crystal, space group, functional, remark, result
cubic SrTiO3, "Pm-3m, #221", WC, -, cell volume (5 atoms) 59.16 Å³
NaLiMn2As2, "P4/nmm, #129", r2SCAN meta-GGA, -, unit cell volume 227.8 Å³; number of formula units Z 2
Hf2NbCN2, "I4/mmm, #139", r2SCAN meta-GGA, -, unit cell volume 138.7 Å³; number of formula units Z 2
antifluorite Rb2O, "Fm-3m, #225", AM05, -, unit cell volume (12 atoms) 310.6 Å³; volume per atom 25.88 Å³
Cr2TiNbHf2N6, "C2, #5", HSE06 hybrid DFT, -, unit cell volume 251.7 Å³; number of formula units Z 2
Al5AsP4, "Cm, #8", AM05, -, unit-cell volume 419.9 Å³; number of formula units Z 2; volume per atom 20.99 Å³
V8TeSe3, "I4mm, #107", r2SCAN+D3(BJ), -, unit cell volume 389.8 Å³; number of formula units Z 2; volume per atom 16.24 Å³
Ca2ZrSi4O12, "P2_1/m, #11", r2SCAN meta-GGA, -, unit-cell volume (Z = 2) 511.9 Å³
CdHg2Se2Te, Imm2, GGA-PBEsol, -, volume of the unit cell 291.7 Å³; number of atoms in the cell 12
TaW2Mo, Cmm2, GGA-PBEsol, -, volume of the unit cell (Z = 2) 128.2 Å³
Al2SeS, "P6_3mc, #186", PBE+D4, -, cell volume V 183.2 Å³; number of formula units Z 2
ordered Hg0.75Zn0.25S0.75Te0.25, "Pm, #6", GGA-PBEsol, -, unit cell volume 207.9 Å³; number of atoms in the cell 8
Au6LiAg, "Cmmm, #65", GGA-PBEsol, doubtful: it relaxed to a cell whose proportions differ from the given one's by over 8%, conventional cell volume (Z = 2) 263.7 Å³
face-centered cubic W, -, EAM (force field), -, unit cell volume (4 atoms) 70.05 Å³; volume per atom 17.51 Å³
CaPtSc2O5, "Cmcm, #63", r2SCAN meta-GGA, -, volume of the conventional unit cell 456.5 Å³; number of atoms in the cell 36
B2Al3N3P2, "R3m, #160", HSE06 hybrid DFT, -, "unit cell volume (hexagonal axes, Z = 3) 338.5 Å³"
cubic NbC, -, OFR2, -, unit cell volume (8 atoms) 89.68 Å³
Sr2Au3GaGe4, "P-4m2, #115", r2SCAN meta-GGA, -, unit cell volume (Z = 1) 214.2 Å³
PbSnZnTe3, Imm2, PET-OMat-S (machine-learned potential), -, conventional cell volume 372.4 Å³; number of formula units Z 2
HgSnS, "P3m1, #156", PET-OMAD-S (machine-learned potential), -, unit-cell volume (3 atoms) 73.57 Å³
Y2SbTe5, "Amm2, #38", GGA-PBEsol, -, unit-cell volume (16 atoms) 462.7 Å³
MgLu2Ge2, "P4/mbm, #127", r2SCAN meta-GGA, -, volume of the unit cell 208.7 Å³; number of atoms in the cell 10
WFe, Cmmm, GGA-PBEsol, -, cell volume V (4 atoms) 53.43 Å³
BaCd2O3, Immm, r2SCAN meta-GGA, -, unit cell volume 192.4 Å³; number of formula units Z 2; volume per atom 16.03 Å³